First-principles data

Al7GaTe4Se4 (R3m); PBE+D3(BJ); cell volume V (hexagonal axes) 1311 Å³; number of atoms in the cell 48
tetradecafluoropentacene (C2/m); rVV10; volume of the unit cell 875.6 Å³; number of atoms in the cell 72
Zr6In2C (Fm-3m); r2SCAN; unit cell volume 744.5 Å³; number of formula units Z 4; volume per atom 20.68 Å³
KSr2Ir6Ge2Si2As2 (I4/mmm); r2SCAN; volume of the conventional unit cell (30 atoms) 587.1 Å³; volume per atom 19.57 Å³